{"formula": "Pr2O2Te", "sg": "I4/mmm", "xc": "r²SCAN+rVV10", "remark": "4f moments left out", "net magnetization [μ_B/atom]": 0.00}
{"formula": "magnesium cyanamide", "sg": "R-3m, rhombohedral", "xc": "DFT-r2SCAN", "net magnetization [μ_B/atom]": 0.00}
{"formula": "TiRu3B", "sg": "Pm-3m, cubic", "xc": "DFT-r2SCAN", "net magnetization [μ_B/atom]": 0.00}
{"formula": "Ba2Al2I", "sg": "P63/mmc", "xc": "r²SCAN+rVV10", "net magnetization [μ_B/atom]": 0.00}